{"compound": "Ga8PdGe3Br32", "space_group": "No. 12", "method": "rev-vdW-DF2", "unit cell volume (88 atoms) [Å³]": 2805, "volume per atom [Å³]": 31.87}
{"compound": "Ba3Sn3Bi4", "space_group": "P21/m", "method": "r²SCAN", "unit cell volume (20 atoms) [Å³]": 764.4, "volume per atom [Å³]": 38.22}
{"compound": "NbFe2Ni9", "space_group": "P4/mmm", "method": "r²SCAN", "unit cell volume [Å³]": 135.1, "number of atoms in the cell": 12}
{"compound": "YB", "space_group": "No. 63", "method": "r²SCAN", "unit cell volume [Å³]": 147.8, "number of atoms in the cell": 8, "volume per atom [Å³]": 18.48}
{"compound": "Na2Zn3(SeO3)4", "space_group": "C2/c", "method": "SCAN", "unit cell volume [Å³]": 1176, "number of atoms in the cell": 84}
{"compound": "Ga6AgLa", "space_group": "No. 123", "method": "SOGGA11", "unit cell volume (8 atoms) [Å³]": 166.4}
{"compound": "AsP5", "space_group": "No. 8", "method": "rev-vdW-DF2", "unit cell volume (Z = 2) [Å³]": 240.5}
{"compound": "Cu2CdGeTeSe3", "space_group": "Cm", "method": "r2SCAN+rVV10", "unit cell volume [Å³]": 385.0, "number of formula units Z": 2}
{"compound": "BeCd2Mg3Se6", "space_group": "No. 156", "method": "r²SCAN", "unit cell volume [Å³]": 307.6, "number of formula units Z": 1, "volume per atom [Å³]": 25.63}
{"compound": "CrB-type yttrium monosilicide", "method": "GGA-PBE", "unit cell volume [Å³]": 173.4, "number of formula units Z": 4}
{"compound": "NbErC2", "space_group": "No. 166", "method": "GGA-PBEsol", "unit cell volume (hexagonal axes, 12 atoms) [Å³]": 149.4}
{"compound": "KLiZnTe2", "space_group": "I-4m2", "method": "PET-OMAD-S (machine-learned potential)", "unit cell volume (10 atoms) [Å³]": 275.4}
{"compound": "Bi2Ge3Te6", "space_group": "R3m", "method": "r2SCAN+D4", "unit cell volume (hexagonal axes, 33 atoms) [Å³]": 1023, "volume per atom [Å³]": 31.00}
{"compound": "Mo7Nb", "space_group": "No. 229", "method": "MACE-MPA-0 (machine-learned potential)", "unit cell volume (Z = 2) [Å³]": 256.2, "volume per atom [Å³]": 16.02}
{"compound": "2H-molybdenum(IV) selenide", "method": "GGA-PBE", "unit cell volume [Å³]": 144.7, "number of atoms in the cell": 6, "volume per atom [Å³]": 24.11}
{"compound": "K4Fe2O5", "space_group": "P21/c", "method": "r2SCAN+U", "unit cell volume (Z = 2) [Å³]": 367.6}